farringtonite magnesium orthophosphate in P2_1/c, #14 by SCAN -> cell volume 312.8 Å³, number of formula units Z 2
CsTlSnCl6 in F-43m by GGA-PBEsol -> cell volume 1030 Å³, number of formula units Z 4, volume per atom 28.62 Å³
rhombohedral Al2W5 in R-3m, #166 by OFR2 -> cell volume (hexagonal axes, Z = 3) 324.0 Å³
tetragonal silicon(IV) sulfide in I-42d, #122 by GGA-PBE -> cell volume (12 atoms) 278.3 Å³
tetragonal In4NPSb2 in I-4, #82 by GGA-PBEsol -> cell volume (Z = 2) 419.1 Å³
monoclinic palladous sulfate in C2/c, #15 by r2SCAN+rVV10 -> cell volume 306.0 Å³, number of atoms in the cell 24
monoclinic Mg2Pt2Ga3 in C2/m, #12 by r²SCAN -> cell volume 238.1 Å³, number of formula units Z 2
tetragonal Cs3SrH5 in P4/mmm, #123 by r²SCAN -> cell volume 252.6 Å³, number of atoms in the cell 9